DFT results

With HSE06+SOC, we obtain for conduction electrons in calcium ferrite-type CaAl2O4 a maximum power factor divided by relaxation time at 300 K of 5.0 ×10¹⁰ W/(m K² s), a maximum power factor divided by relaxation time at 600 K of 14 ×10¹⁰ W/(m K² s) and a maximum power factor divided by relaxation time at 900 K of 25 ×10¹⁰ W/(m K² s).
Calculations on conduction electrons in Ba2Sr2As2O in I4/mmm, No. 139 with r2SCAN+SOC (remark: The undoped crystal's own electrons and holes change the coefficient by 10 μV/K or more up to 10¹⁸ per cm³ at 900 K, and the second set's often at heavier doping and lower temperature too. Those values hang on the gap, and on giving electrons and holes the same relaxation time. r2SCAN usually makes a gap too narrow. HSE06 gives these bands a gap of 1.07 eV) yield a maximum power factor divided by relaxation time at 300 K of 2.7 ×10¹⁰ W/(m K² s), a maximum power factor divided by relaxation time at 600 K of 7.2 ×10¹⁰ W/(m K² s) and a maximum power factor divided by relaxation time at 900 K of 12 ×10¹⁰ W/(m K² s).
With HSE06+SOC, we obtain for hole-type charge carriers in barium titanium vanadium oxide (BaTiV2O8) in P-3m1, No. 164 a maximum power factor divided by relaxation time at 300 K of 8.2 ×10¹⁰ W/(m K² s), a maximum power factor divided by relaxation time at 600 K of 17 ×10¹⁰ W/(m K² s) and a maximum power factor divided by relaxation time at 900 K of 28 ×10¹⁰ W/(m K² s).
With r2SCAN+SOC, we obtain for conduction electrons in anti-K2NiF4-type Ba4Bi2O (remark: The undoped crystal's own electrons and holes change the coefficient by 10 μV/K or more up to 10¹⁸ per cm³ at 600 K and up to 10¹⁹ at 900 K, and the second set's often at heavier doping and lower temperature too. Those values hang on the gap, and on giving electrons and holes the same relaxation time. r2SCAN usually makes a gap too narrow. HSE06 gives these bands a gap of 0.48 eV) a peak thermoelectric power factor per relaxation time at 300 K for a thermopower magnitude of 100 μV/K or more of 2.2 ×10¹⁰ W/(m K² s) and a peak thermoelectric power factor per relaxation time at 600 K for a thermopower magnitude of 100 μV/K or more of 6.0 ×10¹⁰ W/(m K² s).
Calculations on conduction electrons in C20H12FeN8Pd in P-1, No. 2 with HSE06+SOC (remark: The electrons are so heavy that they may hop rather than move in bands, which the calculation assumes) yield a maximum power factor divided by relaxation time at 300 K of 1.9 ×10¹⁰ W/(m K² s), a maximum power factor divided by relaxation time at 600 K of 1.1 ×10¹⁰ W/(m K² s) and a maximum power factor divided by relaxation time at 900 K of 0.89 ×10¹⁰ W/(m K² s).
With HSE06+SOC, we obtain for conduction electrons in chalcopyrite ZnGeN2 a maximum power factor divided by relaxation time at 300 K of 1.9 ×10¹⁰ W/(m K² s), a maximum power factor divided by relaxation time at 600 K of 5.2 ×10¹⁰ W/(m K² s) and a maximum power factor divided by relaxation time at 900 K of 9.3 ×10¹⁰ W/(m K² s).
With HSE06+SOC, we obtain for conduction electrons in copper scandium telluride (CuScTe2) in C2/m, No. 12 a maximum power factor divided by relaxation time at 300 K of 16 ×10¹⁰ W/(m K² s), a maximum power factor divided by relaxation time at 600 K of 46 ×10¹⁰ W/(m K² s) and a maximum power factor divided by relaxation time at 900 K of 73 ×10¹⁰ W/(m K² s).
Calculations on conduction electrons in copper scandium titanium sulfide (CuScTiS4) in Imma, No. 74 with HSE06+SOC yield a maximum power factor divided by relaxation time at 300 K of 4.8 ×10¹⁰ W/(m K² s), a maximum power factor divided by relaxation time at 600 K of 17 ×10¹⁰ W/(m K² s) and a maximum power factor divided by relaxation time at 900 K of 32 ×10¹⁰ W/(m K² s).
With r2SCAN+SOC, we obtain for electrons in KIn3Cr2O8(OH)6 in R-3m (remark: The electrons are so heavy that they may hop rather than move in bands, which the calculation assumes) a maximum power factor divided by relaxation time at 300 K of 11 ×10¹⁰ W/(m K² s), a maximum power factor divided by relaxation time at 600 K of 11 ×10¹⁰ W/(m K² s) and a maximum power factor divided by relaxation time at 900 K of 9.1 ×10¹⁰ W/(m K² s).
Calculations on electrons in TlScS2 in P63/mmc with r2SCAN+SOC (remark: The undoped crystal's own electrons and holes change the coefficient by 10 μV/K or more up to 10¹⁸ per cm³ at 900 K, and the second set's often at heavier doping and lower temperature too. Those values hang on the gap, and on giving electrons and holes the same relaxation time. r2SCAN usually makes a gap too narrow. HSE06 gives these bands a gap of 1.27 eV) yield a maximum power factor divided by relaxation time at 300 K of 21 ×10¹⁰ W/(m K² s), a maximum power factor divided by relaxation time at 600 K of 42 ×10¹⁰ W/(m K² s) and a maximum power factor divided by relaxation time at 900 K of 59 ×10¹⁰ W/(m K² s).
Calculations on hole-type charge carriers in ZnC2S2O6F6 in R-3, No. 148 with r2SCAN+SOC yield a maximum power factor divided by relaxation time at 300 K of 19 ×10¹⁰ W/(m K² s), a maximum power factor divided by relaxation time at 600 K of 27 ×10¹⁰ W/(m K² s) and a maximum power factor divided by relaxation time at 900 K of 32 ×10¹⁰ W/(m K² s).
With HSE06+SOC, we obtain for electrons in Mg2Ga2Se2S3 in P-3m1 a maximum power factor divided by relaxation time at 300 K of 7.0 ×10¹⁰ W/(m K² s), a maximum power factor divided by relaxation time at 600 K of 22 ×10¹⁰ W/(m K² s) and a maximum power factor divided by relaxation time at 900 K of 42 ×10¹⁰ W/(m K² s).
Calculations on conduction electrons in Ca2NF in Fd-3m, No. 227 with r2SCAN+SOC yield a maximum power factor divided by relaxation time at 300 K of 2.8 ×10¹⁰ W/(m K² s), a maximum power factor divided by relaxation time at 600 K of 13 ×10¹⁰ W/(m K² s) and a maximum power factor divided by relaxation time at 900 K of 30 ×10¹⁰ W/(m K² s).
With r2SCAN+SOC, we obtain for hole-type charge carriers in gallium aluminum nitride (GaAl3N4) in Pmn21, No. 31 a peak thermoelectric power factor per relaxation time at 300 K for a thermopower magnitude of 100 μV/K or more of 9.7 ×10¹⁰ W/(m K² s).
Calculations on conduction electrons in Ti(CO3)2 in P21/c, No. 14 with HSE06+SOC yield a maximum power factor divided by relaxation time at 300 K of 4.0 ×10¹⁰ W/(m K² s), a maximum power factor divided by relaxation time at 600 K of 11 ×10¹⁰ W/(m K² s) and a maximum power factor divided by relaxation time at 900 K of 19 ×10¹⁰ W/(m K² s).
With HSE06+SOC, we obtain for hole-type charge carriers in lanthanum yttrium nitride (LaY2N3) in C2/m, No. 12 a maximum power factor divided by relaxation time at 300 K of 29 ×10¹⁰ W/(m K² s), a maximum power factor divided by relaxation time at 600 K of 86 ×10¹⁰ W/(m K² s) and a maximum power factor divided by relaxation time at 900 K of 130 ×10¹⁰ W/(m K² s).
With r2SCAN+SOC, we obtain for hole-type charge carriers in Ag2HgSnSeS3 in Cm, No. 8 (remark: The undoped crystal's own electrons and holes change the coefficient by 10 μV/K or more up to 10¹⁸ per cm³ at 300 K, up to 10¹⁹ at 600 K and up to 10²⁰ at 900 K, and the second set's often at heavier doping and lower temperature too. Those values, of which some even have their sign reversed, hang on the gap, and on giving electrons and holes the same relaxation time. r2SCAN usually makes a gap too narrow. HSE06 gives these bands a gap of 0.83 eV) a peak thermoelectric power factor per relaxation time at 300 K for a thermopower magnitude of 100 μV/K or more of 14 ×10¹⁰ W/(m K² s).
Calculations on hole-type charge carriers in magnesium zinc oxide (MgZn7O8) in P3m1, No. 156 with HSE06+SOC yield a maximum power factor divided by relaxation time at 300 K of 14 ×10¹⁰ W/(m K² s), a maximum power factor divided by relaxation time at 600 K of 37 ×10¹⁰ W/(m K² s) and a maximum power factor divided by relaxation time at 900 K of 56 ×10¹⁰ W/(m K² s).
With r2SCAN+SOC, we obtain for holes in SrB4O6F2 in P-1 (remark: The holes are so heavy that they may hop rather than move in bands, which the calculation assumes) a maximum power factor divided by relaxation time at 300 K of 6.9 ×10¹⁰ W/(m K² s), a maximum power factor divided by relaxation time at 600 K of 5.4 ×10¹⁰ W/(m K² s) and a maximum power factor divided by relaxation time at 900 K of 4.9 ×10¹⁰ W/(m K² s).
With HSE06+SOC, we obtain for hole-type charge carriers in Ba(ClO4)2·3H2O in P63/m, No. 176 (remark: The holes are so heavy that they may hop rather than move in bands, which the calculation assumes) a maximum power factor divided by relaxation time at 300 K of 11 ×10¹⁰ W/(m K² s).
With r2SCAN+SOC, we obtain for electrons in Y3IrO6 in R-3 (remark: The electrons are so heavy that they may hop rather than move in bands, which the calculation assumes) a maximum power factor divided by relaxation time at 300 K of 12 ×10¹⁰ W/(m K² s), a maximum power factor divided by relaxation time at 600 K of 12 ×10¹⁰ W/(m K² s) and a maximum power factor divided by relaxation time at 900 K of 11 ×10¹⁰ W/(m K² s).
With r2SCAN+SOC, we obtain for hole-type charge carriers in barium molybdenum oxide (Ba3Mo2O9) in R-3c, No. 167 (remark: The holes are so heavy that they may hop rather than move in bands, which the calculation assumes) a maximum power factor divided by relaxation time at 300 K of 5.5 ×10¹⁰ W/(m K² s), a maximum power factor divided by relaxation time at 600 K of 5.8 ×10¹⁰ W/(m K² s) and a maximum power factor divided by relaxation time at 900 K of 5.6 ×10¹⁰ W/(m K² s).
Calculations on holes in PbZrF6 in Cmme with HSE06+SOC yield a maximum power factor divided by relaxation time at 300 K of 14 ×10¹⁰ W/(m K² s), a maximum power factor divided by relaxation time at 600 K of 35 ×10¹⁰ W/(m K² s) and a maximum power factor divided by relaxation time at 900 K of 45 ×10¹⁰ W/(m K² s).
Calculations on hole-type charge carriers in silver indium selenide (AgIn5Se8) in P-42m, No. 111 with HSE06+SOC yield a maximum power factor divided by relaxation time at 300 K of 29 ×10¹⁰ W/(m K² s), a maximum power factor divided by relaxation time at 600 K of 41 ×10¹⁰ W/(m K² s) and a maximum power factor divided by relaxation time at 900 K of 46 ×10¹⁰ W/(m K² s).
With HSE06+SOC, we obtain for hole-type charge carriers in Ag2BeSiTe4 in I-4, No. 82 a maximum power factor divided by relaxation time at 300 K of 6.5 ×10¹⁰ W/(m K² s), a maximum power factor divided by relaxation time at 600 K of 22 ×10¹⁰ W/(m K² s) and a maximum power factor divided by relaxation time at 900 K of 39 ×10¹⁰ W/(m K² s).
With HSE06+SOC, we obtain for hole-type charge carriers in WSeS in P-3m1, No. 164 a peak thermoelectric power factor per relaxation time at 300 K for a thermopower magnitude of 100 μV/K or more of 3.5 ×10¹⁰ W/(m K² s), a peak thermoelectric power factor per relaxation time at 600 K for a thermopower magnitude of 100 μV/K or more of 8.6 ×10¹⁰ W/(m K² s) and a peak thermoelectric power factor per relaxation time at 900 K for a thermopower magnitude of 100 μV/K or more of 22 ×10¹⁰ W/(m K² s).
With r2SCAN+SOC, we obtain for conduction electrons in C4H6ClCuN10 in P2/c, No. 13 (remark: The undoped crystal's own electrons and holes change the coefficient by 10 μV/K or more up to 10¹⁸ per cm³ at 300 K, up to 10²⁰ at 600 K and up to 10²¹ at 900 K, and the second set's often at heavier doping and lower temperature too. Those values, of which some even have their sign reversed, hang on the gap, and on giving electrons and holes the same relaxation time. r2SCAN usually makes a gap too narrow. HSE06 gives these bands a gap of 1.34 eV; The electrons are so heavy that they may hop rather than move in bands, which the calculation assumes) a maximum power factor divided by relaxation time at 300 K of 3.4 ×10¹⁰ W/(m K² s), a maximum power factor divided by relaxation time at 600 K of 3.0 ×10¹⁰ W/(m K² s) and a maximum power factor divided by relaxation time at 900 K of 1.4 ×10¹⁰ W/(m K² s).
With r2SCAN+SOC, we obtain for holes in AgMg2AlTe4 in I-42m a peak thermoelectric power factor per relaxation time at 300 K for a thermopower magnitude of 100 μV/K or more of 8.1 ×10¹⁰ W/(m K² s).
With r2SCAN+SOC, we obtain for conduction electrons in zinc gold oxide (ZnAu2O4) in I41/a, No. 88 (remark: The undoped crystal's own electrons and holes change the coefficient by 10 μV/K or more up to 10¹⁸ per cm³ at 900 K, and the second set's often at heavier doping and lower temperature too. Those values hang on the gap, and on giving electrons and holes the same relaxation time. r2SCAN usually makes a gap too narrow. HSE06 gives these bands a gap of 2.74 eV) a maximum power factor divided by relaxation time at 300 K of 19 ×10¹⁰ W/(m K² s), a maximum power factor divided by relaxation time at 600 K of 26 ×10¹⁰ W/(m K² s) and a maximum power factor divided by relaxation time at 900 K of 27 ×10¹⁰ W/(m K² s).
With HSE06+SOC, we obtain for conduction electrons in In2TeSe2 in I41md, No. 109 a maximum power factor divided by relaxation time at 300 K of 2.9 ×10¹⁰ W/(m K² s), a maximum power factor divided by relaxation time at 600 K of 12 ×10¹⁰ W/(m K² s) and a maximum power factor divided by relaxation time at 900 K of 22 ×10¹⁰ W/(m K² s).
With r2SCAN+SOC, we obtain for conduction electrons in Mg2Ge2As3P in C2, No. 5 a maximum power factor divided by relaxation time at 300 K of 24 ×10¹⁰ W/(m K² s), a maximum power factor divided by relaxation time at 600 K of 67 ×10¹⁰ W/(m K² s) and a maximum power factor divided by relaxation time at 900 K of 98 ×10¹⁰ W/(m K² s).
Calculations on conduction electrons in matlockite-type SrClF with HSE06+SOC yield a peak thermoelectric power factor per relaxation time at 600 K for a thermopower magnitude of 100 μV/K or more of 10 ×10¹⁰ W/(m K² s) and a peak thermoelectric power factor per relaxation time at 900 K for a thermopower magnitude of 100 μV/K or more of 24 ×10¹⁰ W/(m K² s).